Simulation summary

alpha-Dy2S3 by vdW-DF-cx -> volume of the conventional unit cell (Z = 4) 416.4 Å³, volume per atom 20.82 Å³
GaIn5As3PSb2 (space group P1) by LDA -> volume of the conventional unit cell 337.0 Å³, number of atoms in the cell 12
AuTlI2 (space group C2/m) by HSE06 -> volume of the conventional unit cell 1153 Å³, number of formula units Z 6, volume per atom 48.03 Å³
ZrMgO3 (space group P4mm) by PBEsol -> volume of the conventional unit cell (5 atoms) 69.50 Å³
ZrSeS (space group P3m1) by vdW-DF3-opt2 -> volume of the conventional unit cell (3 atoms) 70.74 Å³
Ti2GdTlO6 (space group Cmc21) by r2SCAN -> volume of the conventional unit cell (40 atoms) 513.6 Å³
Al2AgCo (space group Fm-3m) by PET-OMat-S (machine-learned potential) -> volume of the conventional unit cell (Z = 4) 223.4 Å³
Mn2Ba3O6 (space group R-3c) by PBE+U -> volume of the conventional unit cell (hexagonal axes, 66 atoms) 1026 Å³
MgCdSe2 (space group Pmc21) by r2SCAN+SOC -> volume of the conventional unit cell 220.3 Å³, number of formula units Z 2
Al5Cu4Co (space group C2/m) by MACE-MPA-0 (machine-learned potential) -> volume of the conventional unit cell (Z = 2) 274.4 Å³
Zn6Pd3Nb2Zr (space group Imm2) by r2SCAN+rVV10 -> volume of the conventional unit cell 365.7 Å³, number of formula units Z 2, volume per atom 15.24 Å³
Pt2Ti2GeSi (space group Pmn21) by MACE-MPA-0 (machine-learned potential) -> volume of the conventional unit cell 185.3 Å³, number of atoms in the cell 12, volume per atom 15.44 Å³
InBiO2 (space group P63/mmc) by r2SCAN -> volume of the conventional unit cell 134.1 Å³, number of formula units Z 2, volume per atom 16.76 Å³
Cs2(OH)At (space group P21/m) by r2SCAN+rVV10 -> volume of the conventional unit cell (Z = 2) 347.2 Å³
OsCrBa2O6 (space group Fm-3m) by r2SCAN -> volume of the conventional unit cell 506.8 Å³, number of atoms in the cell 40, volume per atom 12.67 Å³
Cu8WTi7P12 (space group Pm) by r2SCAN -> volume of the conventional unit cell (28 atoms) 411.3 Å³